Simulation summary

r²SCANh gives AgLa$_2$N (space group Cmcm) a theoretical band gap of 0.00 eV. evGW0@r²SCAN predicts that trigonal RbScGeCl6 (space group P312, no. 149) (-0.75% biaxial strain in the (10-10) plane) has a theoretical band gap of 6.32 eV. HSE06 predicts that InZn$_2$AgS$_4$ (space group I$\bar{4}$2m) has a theoretical band gap of 2.21 eV. Experimentally, Ag0.5In0.5ZnS2 (alloy) has an optical gap of 1.95 eV (solid solution of ZnS and AgInS2). r2SCAN gives AuRh$_2$Y$_2$ (space group P4/mbm) a theoretical band gap of 0.00 eV. BEEF-vdW predicts that Al$_9$NbTi$_2$ (space group Fmmm) has a theoretical band gap of 0.00 eV. HSE06 predicts that V8Au (space group I4/mmm) (-1% biaxial strain in the (001) plane) has a theoretical band gap of 0.00 eV. HSE06 gives Cd$_3$SrRb$_4$F$_{12}$ (space group Im$\bar{3}$m) a theoretical band gap of 5.77 eV. r2SCAN gives In$_6$RuMg$_{12}$ (space group R$\bar{3}$) a theoretical band gap of 0.00 eV. HSE06 predicts that Al$_2$Sr$_3$O$_6$ (space group I4/mmm) has a theoretical band gap of 3.65 eV. In experiments on Al2Sr3O6 (Pa-3), the band gap is 6.3 eV. LDA predicts that MnAu6Ag2 (space group C2/m) (-2.4% biaxial strain in the (100) plane) has a theoretical band gap of 0.00 eV. HSE06 predicts that Co$_2$ZnCaF$_8$ (space group Cmmm) has a theoretical band gap of 5.16 eV. PBEsol gives In$_3$Zr$_2$Sc(100) (space group Cmmm) (thickness t = 4.4 Å) a theoretical band gap of 0.00 eV. HSE06 predicts that FeTcHfSb (space group F$\bar{4}$3m) has a theoretical band gap of 1.21 eV. HSE06 gives SnSi$_3$ (space group Cm) a theoretical band gap of 0.83 eV. HSE06 gives Au$_2$MgSiSSe$_3$ (space group Cm) a theoretical band gap of 1.17 eV. r2SCAN gives YNbFe10 (space group Pmmm) a theoretical band gap of 0.00 eV. rVV10 predicts that AgCuMg$_2$Ba$_2$ (space group Imma) has a theoretical band gap of 0.00 eV. HISS gives Cu10SnGe (space group C2/m) (at 1.5 GPa) a theoretical band gap of 0.00 eV. GW (G₀W₀@HSE06) gives AlGaS$_2$Se (space group Cm) (+1% equibiaxial strain in (100), other strain components zero) a theoretical band gap of 3.63 eV. LDA predicts that C$_4$H$_8$I$_4$Sn (space group P$\bar{4}$2$_1$c) (under 1.5 GPa pressure) has a theoretical band gap of 2.71 eV. HSEsol predicts that ZnTl3AsSe4 (space group P1) (-0.5% biaxial strain in the (001) plane) has a theoretical band gap of 0.66 eV. HSE06 predicts that Sr5Sb4 (space group Cmce) has a theoretical band gap of 0.57 eV. r²SCAN+rVV10 gives As$_2$Te$_2$Se (space group P2$_1$/c) a theoretical band gap of 0.52 eV. Experiment gives As2Te2Se (amorphous) an optical gap of 1.2 eV (absorption gap extrapolated to 0 K). HSE06 gives Al11O15N (space group P1) a theoretical band gap of 5.96 eV. r2SCAN predicts that Ga$_3$Zn$_2$Ag$_2$ (space group C2/m) has a theoretical band gap of 0.00 eV. r2SCAN predicts that ScMgCsS$_3$ (space group Cmcm) has a theoretical band gap of 2.51 eV. r2SCAN predicts that Ti4BC3 (space group Pm-3m) has a theoretical band gap of 0.00 eV. r2SCAN predicts that Mo2As3 (space group C2/m) (+1.6% biaxial strain in the (001) plane) has a theoretical band gap of 0.00 eV. LDA gives GaInHf$_6$N (space group F$\bar{4}$3m) a theoretical band gap of 0.00 eV. PBEsol+DMFT gives Ni$_2$Au$_2$Co (space group I4mm) a theoretical band gap of 0.00 eV. HSE06 gives Rh$_2$Ni$_3$Te$_8$ (space group C2/m) a theoretical band gap of 0.00 eV. SCAN+rVV10 predicts that CSe$_2$ (space group Cmce) (under 3 GPa pressure) has a theoretical band gap of 1.41 eV.